{"compound": "Co1 Sn1 Ti4", "space_group": "No. 124", "method": "DFT-r2SCAN", "unit-cell volume [Å³]": 204.8, "number of atoms in the cell": 12}
{"compound": "silver aluminium telluride (AgAlTe2)", "space_group": "No. 156", "method": "LC-ωPBE", "unit-cell volume [Å³]": 102.2, "number of atoms in the cell": 4, "volume per atom [Å³]": 25.55}
{"compound": "Cd5 Hg1 S3 Se2 Te1", "space_group": "No. 8", "method": "DFT-r2SCAN", "unit-cell volume [Å³]": 677.4, "number of formula units Z": 2, "volume per atom [Å³]": 28.23}
{"compound": "Ta3S4", "space_group": "P63/m", "method": "PET-MAD-S 1.6 (machine-learned potential)", "unit-cell volume (14 atoms) [Å³]": 267.2, "volume per atom [Å³]": 19.09}